Calculated properties

DFT-r2SCAN gives SSe3Y4 (Pm-3m, No. 221) an abs. cross section per particle volume (small sphere in water, 400–700 nm) of 59 μm²/μm³ and an abs. cross section per particle volume (small sphere in water, 700–1350 nm) of 3.4 μm²/μm³.

r²SCAN+rVV10 predicts that barium hexafluoroarsenate (P-1, No. 2) has an absolute value of the nuclear quadrupole coupling constant of arsenic of 13.9 MHz and a highest As NQR frequency of 7.47 MHz.

r²SCAN+rVV10 predicts that GeS5TeZr2 (Cm, No. 8) has a volume per atom of 25 Å^3/atom.

DFT-PBEsol gives Br2Li5N (Immm, No. 71) (-1.5% biaxial strain in the (001) plane) an E_strained − E_unstrained of 2.099 meV/atom and a half-trace of the in-plane stress tensor (compression negative) of -1.187 GPa.

r²SCAN+rVV10 predicts that Gd(NO3)3·6H2O (P-1, No. 2) has an effective mass m_n* for electrons 2° away from the a axis of 8.1 m0 and an electron m* at 21° relative to [1−10] of 45 m0.

DFT-r2SCAN gives LiScSi2O6 (P21/c) a formation energy relative to the convex hull of 0.0 meV/atom, a cohesive energy of the solid of 6.37 eV/atom and a volumetric mass density of 3.08 g/cm3.

r²SCAN+rVV10 gives C2CrHf (I41/amd, No. 141) (remark: doubtful) an E_form of -0.4 eV/atom.

r²SCAN+rVV10 gives glassy Hf29.3Ti4O66.7 (remark: a learned potential made the glass) a minimum thermal conductivity at room temperature (Cahill-Pohl model) of 0.95 W m⁻¹ K⁻¹, a high-temperature minimum thermal conductivity (Cahill model) of 1.1 W m⁻¹ K⁻¹, a longitudinal sound velocity of 4.91 km s⁻¹ and a transverse sound velocity v_t of 2.55 km s⁻¹.

r²SCAN+rVV10 gives chalcopyrite MgGeP2 (101)/tetragonal AgAlSe2 (101), lattice match 4 a closest atomic contact across the interface of 2.30 angstrom.

r²SCAN+rVV10 gives CaCu5-type ThIr5 (10-10)/orthorhombic BaI2 (001) a minimum distance across the interface d_min of 2.74 angstrom and a potential step due to the interface dipole of 0.48 eV.

r²SCAN+U predicts that Sr4LaMn5O13 (P2/m) has a formation energy relative to the convex hull of 14 meV/atom and a volumetric mass density of 5.62 g/cm3.

r²SCAN+rVV10 gives ClLaLiO5TiY (P4/nmm, No. 129) a volumetric mass density of 4.77 g/cm3 and a cohesive energy of the solid of 6.47 eV/atom.

r²SCAN + spin-orbit coupling gives As2Ba2Mn2O (C2/m, No. 12) a magnetocrystalline anisotropy coefficient of 0.25 MJ/m³ and a magnetic anisotropy ΔE of 0.13 meV per magnetic atom.

DFT-r2SCAN predicts that CoHfPt2 (I4/mmm, No. 139) has an absolute value of the nuclear quadrupole coupling constant of cobalt of 38.2 MHz and a highest Co NQR frequency of 8.18 MHz.

r²SCAN+rVV10 shifted to the HSE06 gap predicts that BaBr4 (P-1) has a direct absorption onset at α = 10 μm⁻¹ of 3.30 eV, a direct absorption coefficient at 589 nm of 0.00 per μm and a limiting efficiency of a 0.5-micrometre-thick solar cell based on the direct absorption spectrum of 3.0 %.

DFT-r2SCAN gives H2Na2Te (C2/c, No. 15) an E_form of -0.7 eV/atom.